DFT results

Calculations on Co5NiGa6 (Cmmm, no. 65) with r2SCAN yield an elastic constant (C11) of 319 GPa, an elastic constant (C12) of 76.1 GPa, an elastic constant (C13) of 140 GPa, an elastic constant (C22) of 316 GPa, an elastic constant (C23) of 138 GPa and an elastic constant (C33) of 268 GPa.
Calculations on Pd4Pt4Zn (I4/mmm, no. 139) with r2SCAN yield a states at Fermi level with spin-orbit coupling of 1.15 per eV per atom.
With r2SCAN, we obtain for Y3NiIn2Ga3 (P-62m) a colour CIELAB (L*) of 77, a colour CIELAB (a*) of -5, a colour CIELAB (b*) of 2 and a colour CIELAB (C*) of 5.
With r2SCANh, we obtain for δ-cesium lead triiodide (on the r2SCAN+rVV10 structure) a calculated band gap of 3.35 eV.
Calculations on Ca2PtGe2Si (Fmmm, no. 69) with r2SCAN yield an absorption of a small sphere in water (400 to 700 nm) of 12 μm²/μm³ and an absorption of a small sphere in water (700 to 1350 nm) of 8.5 μm²/μm³.
With HSE06, we obtain for a neutral Y vacancy (site 1 of 2) in LaY3As4 (Cmmm) (48-atom cell) a density of states within about 0.4 eV of the Fermi level of 0.167 states/eV per atom.
With r2SCAN+rVV10, we obtain for the (10-1) surface of KGdGeS4 (P21) (ending in Gd over S) a filled surface states above valence top of 0.36 eV and a tensile surface stress averaged over directions of -0.3 N/m.
With r2SCAN+rVV10, we obtain for TeS2 (R-3m) an exfoliation energy of 17.2 meV/Å², an exfoliation energy of 72 meV/atom and an exfoliation energy from a better stacking of 18.2 meV/Å².
With r2SCAN+rVV10 with HSE06 band edges, we obtain for Mg replacing Ho in CsHoZnTe3 (Cmcm, no. 63) (remark: further charges may be stable) a unpaired electrons outside 4f shells (charge 0) of 1 and a unpaired electrons outside 4f shells (charge -1) of 0.00.
With r2SCAN, we obtain for Pb2Pd3O9 (I23, no. 197) a volume of 13.6 Å³/atom.
Calculations on CaCePa2O8 (I-4m2, no. 119) with r2SCAN yield an energy above hull of 0.0 meV/atom, a cohesive energy of 7.30 eV/atom, a density of 8.16 g/cm³ and a formation energy with spin-orbit coupling of -3.860 eV/atom.
Calculations on Al3BC3 (P63/mmc) with r2SCAN yield a calculated band gap of 2.15 eV.
Calculations on LiGaS2 (I-42d) (on the lattice of LiInS2) with PBEsol (remark: without LO-TO splitting) yield a highest zone-center phonon frequency of 312 cm-1.
Calculations on Ir3Ga2B (Pmm2, no. 25) with r2SCAN yield a plasma frequency of 5.34 eV, a rms Fermi velocity of 7.71 ×10⁵ m/s, a resistivity times mean free path of 13.7 ×10⁻¹⁶ Ω m², a lowest plasma frequency of 4.60 eV, a highest plasma frequency of 5.79 eV and a resistivity times mean free path along best axis of 11.6 ×10⁻¹⁶ Ω m².
Calculations on Cu3Mo2O9 (P-1, no. 2) (at 300 K) with r2SCAN yield an isochoric heat capacity of 2.33 MJ/(m³ K).
Calculations on Ba2SrCr2O8 (P1, no. 1) with HSE06 yield a sizes of the largest moments within atomic spheres (Cr) of 0.77 μB.
Calculations on KMnZrSe3 (Cmcm, no. 63) with r2SCAN+rVV10 yield a site moments (Mn) of 3.88 μB and a site moments (Zr) of -0.30 μB.
With r2SCAN+U+rVV10, we obtain for CsTi2Cl7 (P2_1/m, no. 11) a bulk over shear modulus of 1.86, a longitudinal sound speed of 3.16 km/s, a transverse sound speed of 1.77 km/s, a mean sound speed of 1.97 km/s, a Debye temperature of 197 K and a minimum lattice thermal conductivity of 0.42 W/(m K).
With HSE06, we obtain for ScZnCoGa (F-43m, no. 216) a formation energy of -0.13 eV/atom.
With r2SCAN with HSE06 band edges, we obtain for W replacing As in orthorhombic arsenic(V) oxide (site 4a at 0.12 0.65 0.9) (remark: further charges may be stable) a unpaired electrons (charge +1) of 0.00 and a unpaired electrons (charge 0) of 1.
With r2SCAN, we obtain for LaInSn2 (P4/mmm, no. 123) a volume of 27.4 Å³/atom.
Calculations on Ti7Ni (I4/mmm, no. 139) with MACE-MPA-0 (machine-learned potential) yield a formation energy of -0.04 eV/atom.
Calculations on Mn4Co3Ni (P4/mmm) with OFR2 yield a net magnetic moment of 2.12 μB/atom.
With r2SCAN+U, we obtain for Bi4Cu3V2O14 (P-1, no. 2) an energy above hull of 0.0 meV/atom, a density of 7.25 g/cm³ and a formation energy with spin-orbit coupling of -1.509 eV/atom.
Calculations on CaNiP2O7 (P-1, no. 2) with r2SCAN+U yield a nearest neighbours (P–O) of 1.50 Å, a nearest neighbours (Ni–O) of 2.07 Å and a nearest neighbours (Ca–O) of 2.28 Å.
With r2SCAN+U, we obtain for Fe3(AsO4)2(O2)4 (P1, no. 1) an energy above hull of 139 meV/atom and a density of 3.35 g/cm³.
With HSE06, we obtain for Mg2FeRuO6 (R3, no. 146) a calculated least direct gap of 2.69 eV.
Calculations on Cs3Cu2HgCl9 (P-3m1, no. 164) with r2SCAN+U+rVV10 yield a mean Bader basin volume (Cs) of 33.2 Å³, a mean Bader basin volume (Cu) of 10.9 Å³, a mean Bader basin volume (Hg) of 18.7 Å³ and a mean Bader basin volume (Cl) of 26.5 Å³.
Calculations on SrHe2TiF6 (Fm-3m) (on the lattice of CaHe2TiF6) with r2SCAN yield a mean distance to the nearest neighbour of 2.100 Å and a mean distance from the Sr site to its 6 nearest neighbours of 2.288 Å.
Calculations on MgCu2Ga (C2/m) with r2SCAN yield a density of states within about 0.4 eV of the Fermi level of 0.253 states/eV per atom.
Calculations on PbSnTe2 (P4/mmm, no. 123) with rev-vdW-DF2 yield a volume of 34.8 Å³/atom.
Calculations on KMgInCl4 (P2_1/m, no. 11) with r2SCAN+rVV10 yield a volume of 28.9 Å³/atom.